- zircon-type YPO4: LDA cell volume (Z = 4) 276.8 Å³
- alpha-SnSe [Pnma]: rev-vdW-DF2 unit cell volume (Z = 4) 218.9 Å³
- trigonal Cd2Hg2STe3 [P3m1]: r2SCAN+D4+SOC conventional cell volume 258.6 Å³, number of atoms in the cell 8
- monoclinic SrCa2V2O8 [C2/m]: HSE06 conventional cell volume 348.8 Å³, number of formula units Z 2, volume per atom 13.42 Å³